First-principles data

* VCu3Au12 in P4/mmm: r2SCAN density of states at the Fermi energy 0.43 per eV per atom
* Mg2Pd4BiSb in R-3m: r2SCAN density of states at the Fermi energy 0.32 per eV per atom
* CrCo14Ni in P4/mmm: r2SCAN density of states at the Fermi energy 0.69 per eV per atom
* Sc4Pt7Ga6 in Im-3m: r2SCAN density of states at the Fermi energy 0.28 per eV per atom
* La8SbAs3Te4 in R-3m: r²SCAN+rVV10 density of states at the Fermi energy 0.42 per eV per atom
* Ba2SrSbO6 in Fm-3m: r2SCAN density of states at the Fermi energy 0.56 per eV per atom
* CsEuS2 in P63/mmc: r²SCAN+rVV10 density of states at the Fermi energy 0.66 per eV per atom
* Ti8Mo2Os in C2/m: r2SCAN density of states at the Fermi energy 0.98 per eV per atom
* Fe2Pd6Ga in C2/m: r2SCAN density of states at the Fermi energy 0.47 per eV per atom
* ScNi5As in P4/mmm: r2SCAN density of states at the Fermi energy 0.25 per eV per atom
* Sr2Au2Al in Fdd2: r2SCAN density of states at the Fermi energy 0.67 per eV per atom
* YHf2Ga2 in P4/mbm: r2SCAN density of states at the Fermi energy 0.74 per eV per atom
* Cr2Co3Ni3 in Pmmm: r2SCAN density of states at the Fermi energy 0.80 per eV per atom
* ZrWGe in Pnma: r2SCAN density of states at the Fermi energy 0.38 per eV per atom
* β-Ag2Te in P21/c: r2SCAN density of states at the Fermi energy 0.013 per eV per atom
* Zr6PdZn in Pm-3: r2SCAN density of states at the Fermi energy 1.27 per eV per atom
* Sc8IrAg2 in C2/m: r2SCAN density of states at the Fermi energy 0.44 per eV per atom
* CaSc4Pt5 in P4/mmm: r2SCAN density of states at the Fermi energy 0.48 per eV per atom
* ScMg2Sb in P4/mmm: r2SCAN density of states at the Fermi energy 0.52 per eV per atom
* Y2MgZrO in P4/mmm: r2SCAN density of states at the Fermi energy 0.60 per eV per atom
* Ti5Os2 in R-3m: r2SCAN density of states at the Fermi energy 0.68 per eV per atom
* La2YBi3 in Immm: r²SCAN+rVV10 density of states at the Fermi energy 0.098 per eV per atom
* TaMo4Se10 in P1: r²SCAN+rVV10 density of states at the Fermi energy 0.31 per eV per atom
* Ba2AgAl3Ge4 in P-4m2: r2SCAN density of states at the Fermi energy 0.20 per eV per atom